DFT results

HSE06 hybrid DFT gives the Vac$_\text{Cd}$-P$_\text{Te}$ associate in zinc-blende cadmium(II) telluride (space group F-43m) (remark: the host may rearrange around P_Te–v_Cd(-1); P_Te–v_Cd can rearrange into a lower defect) a transition level above valence band (-1/-2) of 0.93 eV and a transition level below conduction band (-1/-2) of 0.58 eV.
r2SCAN meta-GGA predicts that rhombohedral SrCuF$_6$ (space group R-3m) has a bulk over shear modulus of 3.57, a longitudinal sound speed of 4.52 km/s, a transverse sound speed of 2.04 km/s, a mean sound speed of 2.30 km/s, a Debye temperature of 297 K and a minimum lattice thermal conductivity of 0.90 W/(m K).
HSE06 hybrid DFT gives monoclinic Sm$_2$TmIn$_3$Te$_6$ (space group C2/m) (remark: 4f levels left out) a theoretical least direct gap of 0.93 eV.
r2SCAN+rVV10 predicts that trigonal Ra$_3$PoSe$_2$ (space group P-3m1) has an energy above hull of 17 meV/atom, a cohesive energy of 4.21 eV/atom, a density of 6.80 g/cm³ and a formation energy with spin-orbit coupling of -2.040 eV/atom.
r2SCAN meta-GGA predicts that orthorhombic CaGa$_4$S$_7$ (space group Pmn2$_1$) has an elastic constant (C44) of 12.4 GPa, an elastic constant (C55) of 14.2 GPa and an elastic constant (C66) of 16.1 GPa.
r2SCAN with HSE06 band edges predicts that an O-for-F substitution in BaTaF7 (space group #205) (24d site (0.1, 0.13, 0.77)) has a transition level above valence band (+2/+1) of 0.76 eV, a transition level below conduction band (+2/+1) of 7.30 eV, a transition level above valence band (+1/0) of 1.97 eV, a transition level below conduction band (+1/0) of 6.09 eV, a transition level above valence band (0/-1) of 3.87 eV and a transition level below conduction band (0/-1) of 4.19 eV.
r2SCAN meta-GGA gives monoclinic tricalcium tungstate (space group P2$_1$/c) (absolute temperature 300 K) a median free path (heat carriers) of 18 nm, a median speed (heat carriers) of 3.1 km/s and a median lifetime (heat carriers) of 4.4 ps.
r2SCAN+rVV10 gives rhombohedral ScH$_2$Br (space group R-3m) a distance to the next valence band of 2.22 eV.